First-principles data

When Cr<sub>2</sub>MgO<sub>4</sub> (Fd-3m, no. 227) (temperature: 600) is calculated with HSE06 (remark: without scattering by spins), the phonon thermal conductivity in the direction of highest conductivity at 600 K from HSE06 Boltzmann transport calculations is 24.55 W/m·K, the directionally averaged lattice thermal conductivity κ<sub>L</sub> of the isotopically pure crystal at 600 K from the HSE06 phonon BTE is 24.87 W/m·K, the lattice thermal conductivity along the a axis at 600 K from the Boltzmann transport equation with HSE06 is 24.55 W/m·K, the bb component of the lattice thermal conductivity tensor at 600 K (BTE with HSE06 force constants) is 24.55 W/m·K and the c-axis lattice thermal conductivity at 600 K from the Boltzmann transport equation with HSE06 is 24.55 W/m·K.